Compound	Symmetry	Method	Remark	Result
Cs2O2	Immm	DFT-r2SCAN	-	decomposition energy per O2 released 2.46 eV per molecule; relative mass loss Δm/m0 for the first O2 release step 5.4 %
LiNiO2	I41/amd	r2SCAN+U	the crystal is unstable	decomposition energy per O2 released 1.64 eV per molecule